Au3InSb2 (gold indium antimonide) in #139 by r2SCAN meta-GGA => elastic constant (C11) 111 GPa, elastic constant (C12) 103 GPa, elastic constant (C13) 45.3 GPa, elastic constant (C33) 113 GPa, elastic constant (C66) 62.3 GPa
Pt-Cu-Zn compound PtCuZn in #44 by r2SCAN meta-GGA => elastic constant (C44) 58.8 GPa, elastic constant (C55) 22.7 GPa, elastic constant (C66) 82.8 GPa
Ca-Pt-Zn compound Ca2PtZn3 in #194 by r2SCAN meta-GGA => elastic constant (C11) 105 GPa, elastic constant (C12) 47.2 GPa, elastic constant (C13) 55.1 GPa, elastic constant (C33) 141 GPa, elastic constant (C44) 41.7 GPa
Ca6MgGa in I4/mmm by r2SCAN meta-GGA => elastic constant (C11) 40.6 GPa, elastic constant (C12) 9.6 GPa, elastic constant (C13) 18.7 GPa, elastic constant (C33) 31.8 GPa, elastic constant (C44) 21.6 GPa, elastic constant (C66) 19.0 GPa
V-Ni-Pt compound VNi6Pt2 in #12 by r2SCAN meta-GGA => elastic constant (C46) -2.8 GPa
Ca2Zn3AlGe4 in P-4m2 by r2SCAN meta-GGA => elastic constant (C11) 89.4 GPa, elastic constant (C12) 71.3 GPa, elastic constant (C13) 35.9 GPa, elastic constant (C33) 146 GPa, elastic constant (C44) 39.6 GPa, elastic constant (C66) 21.4 GPa
Sn4BiSb2 (tin bismuth antimonide) in #166 by r2SCAN+rVV10 => elastic constant (C11) 86.9 GPa, elastic constant (C12) 25.9 GPa, elastic constant (C13) 34.4 GPa, elastic constant (C33) 70.4 GPa, elastic constant (C44) 37.7 GPa, elastic constant (C14) 14.1 GPa
α-magnesium silver antimonide by r2SCAN meta-GGA => elastic constant (C11) 102 GPa, elastic constant (C12) 34.4 GPa, elastic constant (C13) 55.5 GPa, elastic constant (C33) 73.3 GPa, elastic constant (C44) 36.0 GPa, elastic constant (C66) 8.5 GPa
CaLaCu4 in Immm by r2SCAN meta-GGA => elastic constant (C11) 104 GPa, elastic constant (C12) 73.3 GPa, elastic constant (C13) 47.7 GPa, elastic constant (C22) 106 GPa, elastic constant (C23) 44.7 GPa, elastic constant (C33) 72.1 GPa
Ba-Au-Sn compound Ba2AuSn2 in #12 by r2SCAN meta-GGA => elastic constant (C11) 54.2 GPa, elastic constant (C12) 27.0 GPa, elastic constant (C13) 16.7 GPa, elastic constant (C22) 61.6 GPa, elastic constant (C23) 31.9 GPa, elastic constant (C33) 62.2 GPa
Sr-Zn-Al compound SrZn2Al4 in #65 by r2SCAN meta-GGA => elastic constant (C44) 50.6 GPa, elastic constant (C55) 41.9 GPa, elastic constant (C66) 45.4 GPa
C7H8ClCuN3O2 in #2 by r2SCAN+rVV10 => elastic constant (C44) 14.6 GPa, elastic constant (C55) 5.7 GPa, elastic constant (C66) 10.7 GPa, elastic constant (C14) 2.8 GPa, elastic constant (C15) -0.5 GPa, elastic constant (C16) -0.6 GPa